Simulation summary

* TaMoCo3Cu (R3m): MACE-MPA-0 (machine-learned potential) unit-cell volume (hexagonal axes) 227.6 Å³, number of atoms in the cell 18
* Ti2Ru3Sn (P-3m1): GGA-PBEsol unit-cell volume 88.62 Å³, number of formula units Z 1
* A15 Nb3Ir: r²SCAN unit-cell volume 136.5 Å³, number of atoms in the cell 8
* WMoNi6 (P-6m2): MACE-MPA-0 (machine-learned potential) unit-cell volume 95.78 Å³, number of formula units Z 1
* PtIn2 (Fm-3m): r²SCAN unit-cell volume (Z = 4) 262.5 Å³
* BiScO4 (I41md): r²SCAN+rVV10 unit-cell volume 308.4 Å³, number of formula units Z 4
* Rb2TcCl4F2 (C2/m): r²SCAN+rVV10 unit-cell volume 421.6 Å³, number of atoms in the cell 18
* RbCrF5 (P1): PBE+U unit-cell volume 470.4 Å³, number of atoms in the cell 28, volume per atom 16.80 Å³
* LaCuSn (P63/mmc): r²SCAN+rVV10 unit-cell volume 148.7 Å³, number of atoms in the cell 6, volume per atom 24.79 Å³
* Ba3AsBr3 (Pm-3m): r²SCAN+rVV10 unit-cell volume (7 atoms) 284.2 Å³
* Ni2PtS (I4/mmm): r²SCAN unit-cell volume (16 atoms) 244.8 Å³, volume per atom 15.30 Å³
* LuAcCl6 (P-6): r²SCAN+rVV10 unit-cell volume (8 atoms) 204.2 Å³